First-principles data

According to r²SCAN+rVV10, KHgSbTe3 in Cmc2_1 has a mean atomic volume of 33.3 Å³ per atom.
According to PBEsol, V2MoIr in P4/mmm (remark: without LO-TO splitting) has a highest optical phonon frequency at Γ of 291 cm⁻¹.
According to PBEsol, the Ba4P2O (110) surface in Cmce (film 13.0 angstroms in thickness) has a calculated E_gap of 0.98 eV.
At the HSE06 level, NaInZrBr6 in P-31c shows a calculated lowest direct bandgap of 2.38 eV and a calculated E_g (with SOC) of 2.15 eV.
According to r²SCAN+rVV10, Bi2IrVTe6 in P2_1/c has a total magnetic moment per atom of 0.00 μ_B/atom.
At the r²SCAN level, CaAu2In3 in Pmc2_1 shows a 3d-projected local density of states at the Fermi level per eV per calcium atom of 0.25, a 5d-projected local density of states at the Fermi level per eV per gold atom of 0.057, a 5s-projected local density of states at the Fermi level per eV per indium atom of 0.062 and a 5p-projected local density of states at the Fermi level per eV per indium atom of 0.35.
According to r²SCAN, Ca2Ag3TaO6 in C2/m has a √⟨u_a²⟩ of Ta at 298 K of 0.068 Å, an rms vibrational amplitude of Ta in the b direction at 298 K of 0.070 Å, an rms displacement of Ta along c at 298 K of 0.073 Å, a √⟨u_a²⟩ of O at 298 K of 0.092 Å, an rms vibrational amplitude of O in the b direction at 298 K of 0.092 Å and an rms displacement of O along c at 298 K of 0.083 Å.
At the r²SCAN level, CrNiPt in Imm2 shows a Ni quadrupolar coupling constant C_Q (absolute value) of 4.91 MHz and a maximum nickel nuclear quadrupole resonance (NQR) frequency of 2.74 MHz.
According to r²SCAN, NiRh2 in Cmcm has a saturation magnetization of 0.67 T and a Fermi-level spin polarization of 8 %.
At the r²SCAN+rVV10 level, the C16H15CdClN2O2S (010) surface in P-1 (outermost layer H, subsurface H (out of CH), C (out of CH), H, 3 H, H and 3 C, from the bulk band edges) shows a surface electron affinity (EA) of 3.02 eV.
According to HSE06, Mg2CdSe3 in Cc has an E_f of -1.19 eV/atom.
At the MS-PBEl level, Ca2RuBiO6 in C2/m shows a maximum atom-resolved spin moment of 2.005 Bohr magnetons.
At the HSE06 level, AgHI2 in Pccm shows a calculated lowest direct bandgap of 3.62 eV, a calculated E_g (with SOC) of 3.32 eV and a calculated SOC-corrected minimum direct gap of 3.32 eV.
In the lab, Cu2Te (hexagonal, P6/mmm) shows a density of 7.41 g/cm³ (calculated density). According to r²SCAN+rVV10, Cu2Te in C2/m has a rigidity modulus of 21.5 GPa, an elastic modulus (E) of 54.9 GPa, a transverse contraction ratio of 0.27, a crystal density of 7.53 g/cm3, a modulus of hydrostatic compression of 33.5 GPa and a universal anisotropy factor A_U of 3.1.
According to r²SCAN+U, Bi17W3O33 in P1 has an energy lowering from the most stable collinear to a spiral spin structure of 0.0 meV per magnetic atom, a spin-spiral turn angle between the closest neighbors that turn, measured from collinear alignment of 0.00 deg and a turn angle per unit length of the magnetic spiral of 0 ° per nm.
According to WC, a silver atom occupying a tin lattice site (Ag(Sn)) (3-fold site) in Sn2Ge4SeTe5 in P3m1 (site fraction 1/6) has a calculated energy gap between occupied and unoccupied states of 0.000 eV.